Simulation summary

Formula; Symmetry; Method; Result
Ba3Ni2RuIr3As6; F222; PBEsol; conventional cell volume (Z = 4) 1222 Å³
Mn3Cu; Cmcm; r2SCAN; unit-cell volume (16 atoms) 221.3 Å³
CdSnAsSb; R3m; BEEF-vdW; "conventional cell volume (hexagonal axes, 12 atoms) 403.5 Å³; volume per atom 33.62 Å³"
A15 Mo3Ga; Pm-3n; HSE06; unit cell volume (8 atoms) 118.7 Å³
Ca7Si16O39; R-3; r2SCAN; "cell volume V (hexagonal axes) 2881 Å³; number of atoms in the cell 186"
paraelectric hexagonal YGaO3; -; r2SCAN; "cell volume 124.0 Å³; number of formula units Z 2"
Ti2FeIr2NiAl2; P-4m2; HSE06; cell volume (Z = 1) 105.9 Å³
TaRuP; F-43m; PBEsol; conventional cell volume (12 atoms) 194.4 Å³
MgRhPdSn; F-43m; r2SCAN; "conventional cell volume 257.8 Å³; number of formula units Z 4; volume per atom 16.11 Å³"
GaAl3N4; Pmm2; PBEsol; "unit cell volume 80.89 Å³; number of formula units Z 1"
Ba2TiTaO6; P4/mmm; MACE-MPA-0 (machine-learned potential); unit cell volume (Z = 1) 138.2 Å³
MnTiNbAu; P4mm; r2SCAN; cell volume (4 atoms) 66.10 Å³
Cu5AgBe3Al; P4mm; r2SCAN; unit cell volume (Z = 1) 112.0 Å³
LuAlCl6; C2; PET-OMat-S+D3(BJ) (machine-learned potential); "cell volume 403.2 Å³; number of formula units Z 2; volume per atom 25.20 Å³"
KGaF4; I-4m2; PBEsol; "volume of the unit cell (12 atoms) 191.1 Å³; volume per atom 15.92 Å³"
LiF3; R-3m; PET-MAD-S 1.6 (machine-learned potential); conventional cell volume (hexagonal axes, 12 atoms) 130.5 Å³